| Compound | Space group | System | Method | Remark | Total magnetic moment per atom [Bohr magnetons per atom] |
|---|---|---|---|---|---|
| GeSb$_{4}$Se$_{4}$ | P$\bar{3}$m1, #164 | - | r2SCAN+rVV10 | - | 0.00 |
| AlInB$_{2}$O$_{6}$ | C2/c, #15 | - | r2SCAN | - | 0.00 |
| WV$_{4}$Hf | F$\bar{4}$3m, #216 | - | r2SCAN | - | 0.05 |
| Cd$_{4}$MgCeBa$_{3}$LiAs$_{7}$ | R3m, #160 | - | r2SCAN | - | 0.00 |
| BaNi2In | Cmcm | - | r2SCAN | - | 0.17 |
| NiRh4Ge2 | R-3m | - | r2SCAN | - | 0.24 |
| Mg2Co2P | P4/mbm | - | r2SCAN | - | 0.00 |
| MoCeLi$_{2}$F$_{8}$ | P$\bar{1}$, #2 | - | r2SCAN+U | - | 0.00 |
| Ta2Co3NiSi4 | P-4m2 | on the lattice of Hf2Co3NiSi4 | r2SCAN | doubtful: the cell isn't fully relaxed | 0.25 |
| WSb$_{2}$Se$_{5}$ | P$\bar{1}$, #2 | - | r2SCAN+rVV10 | - | 0.00 |
| VCr3B8 | Cm | - | r2SCAN | - | 0.00 |
| Nb$_{2}$Mg$_{3}$O$_{8}$ | P2$_{1}$/c, #14 | - | r2SCAN | - | 0.00 |
| Mg$_{2}$Y$_{3}$ | P4/mmm, #123 | - | r2SCAN | - | 0.00 |
| CrMg$_{14}$CaO$_{16}$ | Pmmm, #47 | - | r2SCAN+U | - | 0.12 |
| CeBa$_{2}$O$_{4}$ | Pbam, #55 | - | r2SCAN | - | 0.00 |
| WTaO$_{2}$F$_{4}$ | I4/m, #87 | - | r2SCAN+U | - | 0.00 |